Simulation summary

MnCoPt6Ni6 (Cm) by GGA-PBEsol => ρ 15.08 g/cm3, mean nearest-neighbour distance 2.505 angstrom, a-axis length 29.45 angstrom, cell parameter along the b axis 2.667 angstrom, c-axis length 4.595 angstrom, lattice parameter β (conventional cell) 92.76 deg
CuAu-I ordered InGaAs2 (P-4m2), Sn on In's site next to a vacancy of As, an ordered alloy by HSE => binding energy Eb ((Sn_In-V_As)^2+ from Sn_In^+ + V_As^+, positive means attraction) -0.04 eV, binding energy Eb ((Sn_In-V_As)^0 from Sn_In^+ + V_As^+ + 2 e⁻, positive means attraction) 0.11 eV
monoclinic Ca2TiWO6 (P21/c) by r2SCAN+U+rVV10 (remark: without LO-TO splitting) => ω_max(Γ) 763 cm-1
orthorhombic MoSe3 (Pnma) by rVV10 => lowest ω_opt(Γ) (< 0 if imaginary) 29.52 cm-1